[SevenNet-l3i5 (machine-learned potential)] tetragonal MoNb₇Ta₄ (I4/mmm): cell volume = 435.1 Å³, number of formula units Z = 2
[r²SCAN] rhombohedral AlBiMg₄Te₄ (R3m): cell volume V (hexagonal axes) = 1005 Å³, number of atoms in the cell = 30
[MACE-MPA-0 (machine-learned potential)] C15 Fe₂Zr: unit cell volume = 353.0 Å³, number of atoms in the cell = 24
[r²SCAN] triclinic Ca₃O₁₄Ru₄Sr₃ (P1): unit cell volume (24 atoms) = 302.9 Å³
[GGA-PBEsol] rock-salt LaAs (Fm-3m): unit cell volume = 228.2 Å³, number of formula units Z = 4, volume per atom = 28.52 Å³
[r²SCAN] tetragonal NbSbTaZr (I4/mmm): volume of the conventional unit cell = 317.6 Å³, number of formula units Z = 4, volume per atom = 19.85 Å³
[r²SCAN] cubic Ba₂NbO₆Tl (Fm3̄m): conventional cell volume = 600.4 Å³, number of atoms in the cell = 40
[PET-OMAD-S (machine-learned potential)] orthorhombic Al₆CoIr₂Ti₃ (Cmmm): cell volume (Z = 2) = 344.2 Å³
[PET-MAD-S 1.6 (machine-learned potential)] orthorhombic IrO₄Rh (Cmmm): volume of the conventional unit cell (Z = 2) = 126.3 Å³
[PET-OMat-S (machine-learned potential)] monoclinic Ge₂Ni₃PdSi₂ (Pm): conventional cell volume = 109.4 Å³, number of atoms in the cell = 8
[r²SCAN] orthorhombic Ca₂O₅Sr₃ (Immm): unit-cell volume = 316.4 Å³, number of atoms in the cell = 20
[r2SCANh] orthorhombic LaGaO3 (Pnma): volume of the conventional unit cell (Z = 4) = 234.6 Å³
[r²SCAN] FeSi2 (P4/mmm): volume of the unit cell = 36.75 Å³, number of atoms in the cell = 3
[r²SCAN] Sn2IrO6 (P42/mnm): volume of the unit cell = 210.4 Å³, number of atoms in the cell = 18, volume per atom = 11.69 Å³
[GGA-PBEsol] hexagonal close-packed Pd: volume of the unit cell = 29.20 Å³, number of atoms in the cell = 2
[r²SCAN] BaNi5Sb3 (Cmcm): unit-cell volume (36 atoms) = 658.8 Å³
[r²SCAN] tetragonal AgAl₂Cu (I4̄m2): unit-cell volume = 118.7 Å³, number of formula units Z = 2
[GGA-PBEsol] tetragonal Au₄Cr (I4/m): unit cell volume = 164.3 Å³, number of atoms in the cell = 10
[r2SCANh] triclinic BiGe₄P₁₅Si₄Zn₈ (P1): cell volume (Z = 1) = 637.8 Å³
[r2SCAN+rVV10] hexagonal Mg₂NaZr₃ (P6̄m2): volume of the conventional unit cell = 144.9 Å³, number of formula units Z = 1
[GGA-PBEsol] tetragonal Co₃HfZn₂ (P4/mmm): volume of the unit cell (6 atoms) = 75.24 Å³
[PBEsol+D3(BJ)] MgGeAsP (I212121): unit cell volume (16 atoms) = 362.5 Å³
[r²SCAN] monoclinic BiRhSb (P2₁/c): unit cell volume (12 atoms) = 281.3 Å³
[r2SCAN+rVV10] monoclinic Cd₂Ge₂PSb₃ (C2): conventional cell volume (16 atoms) = 457.4 Å³
[r2SCAN+rVV10] Al2TiTe5 (P63/mmc): volume of the unit cell = 437.1 Å³, number of formula units Z = 2
[r²SCAN] monoclinic La₃OPS₂ (C2/m): cell volume (Z = 4) = 763.6 Å³
[MS0] cubic AsCs₃ (Fm3̄m): unit cell volume = 709.6 Å³, number of formula units Z = 4
[GGA-PBEsol] tetragonal Au₂Cd₄Pd (P4̄m2): cell volume V = 136.0 Å³, number of atoms in the cell = 7
[optB86b-vdW] 6H-CSi (P6₃mc): unit cell volume (Z = 6) = 125.5 Å³
[HSE06] In4Sn2SeS (I-4): unit cell volume (16 atoms) = 511.1 Å³
[r2SCAN+rVV10] melilite-type Ca₂O₇Si₂Zn: cell volume = 301.0 Å³, number of formula units Z = 2
[r2SCAN+rVV10] trigonal H₄Rb₅ (P3̄m1): conventional cell volume (9 atoms) = 282.0 Å³, volume per atom = 31.33 Å³